- wurtzite ZnO [P63mc], +0.75% uniaxial strain along [0001]: Tersoff (force field) lowest Γ-point phonon frequency excluding acoustic modes (imaginary reported as negative) 91.89 cm^-1
- rock-salt LaTe [Fm-3m], -1.5% biaxial strain in the (111) plane: GGA-PBEsol lowest Γ-point phonon frequency excluding acoustic modes (imaginary reported as negative) 156.6 cm^-1, phonon-induced electrical resistivity parallel to the basal plane at 300 K 22.21 uOhm cm, phonon resistivity ρph parallel to c at T = 300 K 21.63 uOhm cm, λ 0.367, electron MFP at 300 K 6.555 nm; vs measured: unstrained LaTe (NaCl type, Fm-3m): resistivity 50 μΩ cm
- sodium telluride [Fm-3m], -0.8% (001) biaxial strain: GGA-PBEsol lowest Γ-point phonon frequency excluding acoustic modes (imaginary reported as negative) 140.8 cm^-1, isotropic average of the lattice thermal conductivity tensor at 300 K 3.837 W/mK, phonon thermal conductivity κph in the plane normal to c at 300 K 3.867 W/mK, c-axis lattice thermal conductivity at 300 K 3.776 W/mK, average κL at 300 K (isotopically pure) 3.877 W/mK
- NaCl-type lanthanum monosulfide, -0.8% (001) biaxial strain: PET-OMat-S (machine-learned potential) lowest Γ-point phonon frequency excluding acoustic modes (imaginary reported as negative) 247.9 cm^-1
- Mo1 W2 [Immm]: GGA-PBEsol lowest Γ-point phonon frequency excluding acoustic modes (imaginary reported as negative) -46.37 cm^-1
- Al1 Ga1 In1 P3 [P3m1]: r2SCAN+D3(BJ) lowest Γ-point phonon frequency excluding acoustic modes (imaginary reported as negative) 60.36 cm^-1
- B2 MgY [Pm-3m], +2.4% [110] uniaxial strain, lateral dimensions fixed: GGA-PBEsol lowest Γ-point phonon frequency excluding acoustic modes (imaginary reported as negative) 212.6 cm^-1, λ 0.511, electron MFP at 300 K 2.759 nm
- sodium chloride, +1.5% (001) biaxial strain: DFT-LDA lowest Γ-point phonon frequency excluding acoustic modes (imaginary reported as negative) 173.0 cm^-1
- CuPt-ordered Ga2PAs: PET-OMAD-S+D3(BJ) (machine-learned potential) lowest Γ-point phonon frequency excluding acoustic modes (imaginary reported as negative) 59.14 cm^-1
- NbMoCN [P3m1]: r²SCAN lowest Γ-point phonon frequency excluding acoustic modes (imaginary reported as negative) 211.2 cm^-1, phonon-induced electrical resistivity parallel to the basal plane at 300 K 19.89 uOhm cm, phonon resistivity ρph parallel to c at T = 300 K 27.77 uOhm cm, λ 0.133, electron MFP at 300 K 17.25 nm
- B1 Nb1 V1 [P3m1]: PET-OMAD-S (machine-learned potential) lowest Γ-point phonon frequency excluding acoustic modes (imaginary reported as negative) 227.2 cm^-1
- Cd1 Pb1 Se2 [R-3m]: GGA-PBE lowest Γ-point phonon frequency excluding acoustic modes (imaginary reported as negative) 47.74 cm^-1
- L11 PtAg [R-3m]: MACE-MPA-0 (machine-learned potential) lowest Γ-point phonon frequency excluding acoustic modes (imaginary reported as negative) 66.89 cm^-1
- tetragonal zinc fluoride, at a pressure of 3 GPa: GGA-PBEsol lowest Γ-point phonon frequency excluding acoustic modes (imaginary reported as negative) 36.99 cm^-1, isotropic average of the lattice thermal conductivity tensor at 300 K 6.428 W/mK, phonon thermal conductivity κph in the plane normal to c at 300 K 5.751 W/mK, c-axis lattice thermal conductivity at 300 K 7.780 W/mK, average κL at 300 K (isotopically pure) 6.482 W/mK
- Ga2 Li1 Pd1 [Fm-3m]: PET-OMAD-S (machine-learned potential) lowest Γ-point phonon frequency excluding acoustic modes (imaginary reported as negative) 144.1 cm^-1
- Ga2 Li1 [Fm-3m]: GGA-PBE lowest Γ-point phonon frequency excluding acoustic modes (imaginary reported as negative) 105.4 cm^-1